Computed values

Q: What does r2SCAN+rVV10 give for orthorhombic Cs2SiAs2 (Ibam)?
A: The electrons per atom (filled shells, Cs 5p) is 5.9, the band centre from the valence band top (filled shells, Cs 5p) is -9.64 eV, the electrons per atom (filled shells, Si 3p) is 2.5, the electrons per atom (filled shells, As 4s) is 1.7, the band centre from the valence band top (filled shells, As 4s) is -10.12 eV and the electrons per atom (filled shells, As 4p) is 4.1.

Q: What does r2SCAN give for Ag2FeGeS4 (I-4)?
A: The electrons per atom (filled shells, Ag 4d) is 9.8, the band centre from the valence band top (filled shells, Ag 4d) is -3.64 eV, the electrons per atom (filled shells, Fe 3d) is 6.4, the band centre from the valence band top (filled shells, Fe 3d) is -3.09 eV, the electrons per atom (filled shells, Ge 4s) is 1.2 and the band centre from the valence band top (filled shells, Ge 4s) is -10.88 eV.

Task: estimate the r2SCAN+U result for VOF2 (P1).
Answer: electrons per atom (filled shells, V 3d) 2.9, band centre from the valence band top (filled shells, V 3d) -3.42 eV, electrons per atom (filled shells, O 2p) 4.6, band centre from the valence band top (filled shells, O 2p) -3.42 eV, electrons per atom (filled shells, F 2p) 5.6 and band centre from the valence band top (filled shells, F 2p) -4.66 eV

Task: estimate the r2SCAN result for hexagonal Hf5Si4 (P63/mcm).
Answer: electrons per atom (filled shells, Hf 5d) 3.2, band centre from the Fermi level (filled shells, Hf 5d) -2.37 eV, electrons per atom (filled shells, Si 3p) 2.9 and band centre from the Fermi level (filled shells, Si 3p) -3.08 eV